We ran r²SCAN on Ta6NiGa2 [P-62m] and found that its tantalum 5d occupation number per atom is 4.0, its occupied Ta 5d band center relative to the Fermi level is -2.19 eV, its nickel 3d occupation number per atom is 8.6, its occupied Ni 3d band center relative to the Fermi level is -3.15 eV, its gallium 4s occupation number per atom is 1.1 and its occupied Ga 4s band center relative to the Fermi level is -7.30 eV. We ran r2SCAN+U on orthorhombic FeSc₂NpO₈ [Cmmm] and found that its iron 3d occupation number per atom is 5.6, its centroid of the occupied Fe 3d PDOS (E_VBM = 0) is -5.53 eV, its scandium 3d occupation number per atom is 1.1, its centroid of the occupied Sc 3d PDOS (E_VBM = 0) is -2.44 eV, its neptunium 6d occupation number per atom is 1.7 and its centroid of the occupied Np 6d PDOS (E_VBM = 0) is -3.90 eV.